First-principles data

formula; space group; method; remark; result
BeCN2; Pbcm, #57; r²SCAN; -; total spin moment per formula unit 0.00 μB
PdHg; Pm-3m, #221; r²SCAN; -; net moment per formula unit 0.00 μB
CoNi3Se2S2; Cmm2, #35; LDA; -; total spin moment per formula unit 1.49 μB
WCo7; I4/mmm; v2-sregTM; another spin order may be lower; net magnetic moment 7.96 μB per formula unit
Mn2Ni8Ga3Al2Si; R-3m, #166; r²SCAN; the magnetic order is undecided; magnetic moment per formula unit 8.84 μB
LaBiO2Se; Cmcm, #63; HSE06; -; total spin moment 0.00 μB per formula unit
Mg7Zn; Im-3m, #229; r²SCAN; -; magnetic moment 0.00 μB per formula unit
CsNiF4; P4/mbm; r²SCAN+U; the magnetic order is undecided; total magnetic moment per formula unit 1.00 μB
NiGa4N5; P-4m2, #115; r²SCAN; -; total magnetic moment 0.00 μB per formula unit
Fr2FeSe2; Ibam, #72; r²SCAN+rVV10; -; total spin moment 4.0 μB/formula unit
LiMgIn3As4; P-4m2; r²SCAN+rVV10; -; magnetic moment 0.00 μB per formula unit
IrCo5; P-62m, #189; HSE06; doubtful: it relaxed to a cell whose proportions differ from the given one's by over 8%; magnetic moment 10.63 μB/formula unit
Fr3KCd2F9; P-3m1, #164; r²SCAN; -; magnetic moment 1.00 μB per formula unit
V3O3Cl2F; I4/m; r²SCAN+U; the magnetic order is undecided; total spin moment 2.00 μB/formula unit
SrCaRu2O6; I-42m; LDA; another spin order may be lower; magnetic moment 2.90 μB/formula unit
CeThO4; P-3m1, #164; r²SCAN+rVV10; -; total spin moment 0.00 μB per formula unit
TaCo2Ni; P4/mmm, #123; r²SCAN; -; total magnetic moment 0.89 μB per formula unit
pyrochlore Y2Mn2O7; -; r²SCAN+U; -; net magnetic moment 6.00 μB per formula unit
Ho4CoNi3; Pm, #6; r²SCAN; 4f moments left out; net magnetic moment 0.00 μB per formula unit
MnNiSi; P6_3/mmc, #194; LDA; other calculations of this phase find no net moment; total magnetic moment per formula unit 1.89 μB
Sc3CrO6; R-3, #148; B3LYP; in its own antiferromagnetic order; total magnetic moment 0.00 μB per formula unit
MgFe2O4; P4122; r²SCAN; -; total magnetic moment 0.00 μB per formula unit
ZrSBr; F-43m, #216; r²SCAN; -; magnetic moment per formula unit 0.00 μB
Ra2Nb4O7; I4/mmm, #139; r²SCAN; -; net magnetic moment 0.00 μB per formula unit
CrCo2; Cmcm; r²SCAN; -; total magnetic moment 3.16 μB per formula unit
Fe6AlSi; P4/mmm, #123; r²SCAN; -; net magnetic moment 14.39 μB per formula unit
SrPbScOsO6; Cm, #8; r²SCAN; -; net moment per formula unit 0.00 μB
Rh2MnSb; I4/mmm, #139; r²SCAN+rVV10; -; net magnetic moment 4.45 μB/formula unit
Mn2CoSi3; P3, #143; r²SCAN; the magnetic order is undecided; total magnetic moment 4.03 μB per formula unit
LaTa2O6; C2/m, #12; r²SCAN; -; total magnetic moment 0.00 μB per formula unit
Au4CoSn2S7; C2, #5; rSCAN; not the ground state; net moment 3.00 μB/formula unit
BaY2Zr6N9; C2/m, #12; r²SCAN; -; net magnetic moment 0.00 μB/formula unit